DFT (PBE) run on Ga₆SbPSe₄ (space group C2/m) finished: unit cell volume = 505.3 Å³, number of formula units Z = 2
r2SCAN0 run on cubic spinel trigermanium tetranitride finished: volume of the unit cell (56 atoms) = 539.8 Å³
r2SCAN+D3(BJ) run on Nb₂CO₂ (space group R3̄m) finished: cell volume V (hexagonal axes) = 178.1 Å³, number of formula units Z = 3
DFT-LDA run on Ba₂ScNaO₄ (space group P4/mmm) finished: volume of the conventional unit cell (8 atoms) = 141.5 Å³
HSE06 hybrid DFT run on M'-yttrium orthotantalate (space group P2/c) finished: unit cell volume (Z = 2) = 147.0 Å³
MACE-MPA-0 (machine-learned potential) run on titanium orthosilicate (space group P2) finished: unit cell volume (18 atoms) = 290.5 Å³, volume per atom = 16.14 Å³
r2SCAN+rVV10 run on chalcopyrite lithium selenoindate finished: unit cell volume (16 atoms) = 413.4 Å³
r2SCAN meta-GGA run on Y₃ZnSi₃ (space group Imm2) finished: volume of the unit cell = 293.3 Å³, number of atoms in the cell = 14